Simulation summary

In4Au2Sr3 [C2/m] was studied in r²SCAN (remark: metallic, and in good metals electrons carry most of the heat), where its K/G equals 1.86, its speed of sound (longitudinal) equals 3.27 km s⁻¹, its transverse sound velocity equals 1.83 km s⁻¹, its average speed of sound equals 2.04 km s⁻¹, its Debye temperature equals 199 K and its minimum lattice thermal conductivity equals 0.42 W/m-K.

Within HSE06, the O 1s level in β′-molybdenum trioxide is found to have a binding energy relative to the valence band maximum of 526.69 eV.

Within r²SCAN+U, BaMgNiF6 [P-31c] is found to have an energy above the convex hull of 28 meV/atom and a ρ_calc of 4.10 g/cm^3.

AuLiH2 [R-3m] (-3% [11-20] uniaxial strain, lateral dimensions fixed) was studied in PBEsol+D3 (remark: without LO-TO splitting), where its highest optical phonon frequency at Γ equals 2034 cm^-1.

Within r²SCAN, Al2CS [P-4m2] (at a temperature of 600 K) is found to have a lattice thermal conductivity (k_L) of 40 W/m-K, a lattice contribution to thermal conductivity in the isotopically pure limit of 40 W/m-K, a phonon thermal conductivity for a grain size of 100 nm of 24 W/m-K, a lattice thermal diffusivity α_L of 16 mm²/s, a ρc_v of 2.49 MJ/(m³ K) and a C_v-weighted anharmonic phonon linewidth as % of frequency of 0.79.

Within r²SCAN with HSE06 band edges, a magnesium dopant on an aluminum site in NbAl3Ca3Si2O14 [P321] (under the most favorable growth conditions for the defect) is found to have a defect formation enthalpy with the Fermi energy at midgap of 0.64 eV.

Within r²SCAN with HSE06's shift, (HfO2)0.72(WO3)0.28 glass (remark: a learned potential made the glass) is found to have a calculated Tauc band gap of 4.236 eV and a refractive index at 633 nm of 2.043.

Within r²SCAN, AlIn2Mg6 [C2/c] is found to have a zz component of the In electric-field-gradient tensor in its principal axis system of -4.25 ×10²¹ V/m², a η_Q(In) of 0.96, an In quadrupolar coupling constant C_Q (absolute value) of 79.3 MHz, a highest zero-field quadrupole resonance frequency of the In nuclei of 12.2 MHz, a zz component of the Al electric-field-gradient tensor in its principal axis system of -0.67 ×10²¹ V/m² and a η_Q(Al) of 0.40.

Sc3Ni4Sn2Si2 [Immm] was studied in r²SCAN, where its elastic tensor component C11 equals 212 GPa, its elastic tensor component C12 equals 91.1 GPa, its elastic tensor component C13 equals 73.4 GPa, its elastic tensor component C22 equals 254 GPa, its elastic tensor component C23 equals 52.4 GPa and its elastic tensor component C33 equals 230 GPa.

Within r²SCAN, Pt4Pd3W2 [C2/m] is found to have an electronic density of states N(E_F) with SO coupling of 0.41 per eV per atom.

Within r²SCAN, Al2GaRh2NiTi3 [Amm2] is found to have an unscreened plasma energy of the conduction electrons of 1.45 eV, a smallest eigenvalue of the unscreened plasma frequency tensor of 0.71 eV, a lowest-energy plasmon of 14.49 eV, a solar absorptance of an opaque sample of 42 %, a daylight transmittance of a 10 nm film of 19 % and a hyperbolic spectral bandwidth Δ(ħω) of 0.00 eV.

Interstitial Zn in Mg3ZnO4 [Pmmm] was studied in r²SCAN with HSE06 band edges (remark: further charges may be stable), where its (+2/+1) CTL above the VBM equals 4.01 eV, its (+2/+1) CTL below the CBM equals 0.87 eV, its (+1/0) CTL above the VBM equals 4.30 eV and its (+1/0) CTL below the CBM equals 0.58 eV.

SrGeOS [Pbcm] was studied in r²SCAN, where its ⟨V_Bader⟩(Sr) equals 18.5 Å^3, its ⟨V_Bader⟩(Ge) equals 20.3 Å^3, its ⟨V_Bader⟩(O) equals 15.3 Å^3 and its ⟨V_Bader⟩(S) equals 33.1 Å^3.

Within r²SCAN, Ga6V2Hf3(110) [Pmmn] is found to have an E_surf of 1.84 J m-2.

InAg6Br12 [R-3] was studied in r²SCAN+rVV10, where its d_NN(Ag–Br) equals 2.63 Å and its d_NN(In–Br) equals 2.68 Å.

Within r²SCAN, RuSmGe [I4/mmm] is found to have a bulk modulus of 91 GPa.

Rh9Cr2W [R3m] was studied in r²SCAN (remark: metallic, and in good metals electrons carry most of the heat), where its K/G equals 1.88, its speed of sound (longitudinal) equals 6.00 km s⁻¹, its transverse sound velocity equals 3.35 km s⁻¹, its average speed of sound equals 3.73 km s⁻¹, its Debye temperature equals 463 K and its minimum lattice thermal conductivity equals 1.2 W/m-K.

Within r²SCAN, Pd2NiCo [P4/mmm] is found to have a μ_Co of 2.18 μ_B, a μ_Ni of 0.91 μ_B and a μ_Pd of 0.36 μ_B.

Within r²SCAN, Al5Rh4Nb [P4/mmm] is found to have a R(450 nm) of 44 %, a R(550 nm) of 49 %, a R(633 nm) of 54 % and a R(650 nm) of 55 %.

Within HSE06, ZnMgS2 [I-42d] (temperature: 300) is found to have a HSE06 κ_ph(300 K) along the crystallographic c axis from the Peierls–Boltzmann equation of 15.49 W/m-K.

Conduction-band electrons in In2AgSbTe2 [I-4m2] was studied in HSE06 with spin–orbit coupling, where its maximum power factor per unit relaxation time (PF/τ) at 300 K equals 0.73 ×10¹⁰ W/(m K² s), its maximum power factor per unit relaxation time (PF/τ) at 600 K equals 4.1 ×10¹⁰ W/(m K² s) and its maximum power factor per unit relaxation time (PF/τ) at 900 K equals 14 ×10¹⁰ W/(m K² s).

AlLiSi [F-43m] was studied in r²SCAN (remark: signs depend on the cell's orientation), where its electronic EO coefficient r41^el equals 1.46 pm/V.

Within r²SCAN, Ti2Hf5Sc2N10 [Cmcm] is found to have a formation energy from the elements of -1.99 eV per atom.

Within r²SCAN, a ZrCu5 contact to Si(100) is found to have an interfacial energy of 0.42 J m-2.